## HfWSn2O8 [Pmmm, no. 47]
DFT-PBE results
unit-cell volume: 151.9 Å³
number of atoms in the cell: 12

## Mg2Pb3 [R-3m, no. 166]
PET-OMAD-S (machine-learned potential) results
cell volume V (hexagonal axes): 401.1 Å³
number of formula units Z: 3

## Ni14O15 [C2/m, no. 12]
DFT (r2SCAN) results
unit cell volume (Z = 2): 530.7 Å³

## ordered Zr0.5Ti0.5Si [Pmn21, no. 31]
PET-OMat-S (machine-learned potential) results
volume of the unit cell (8 atoms): 131.0 Å³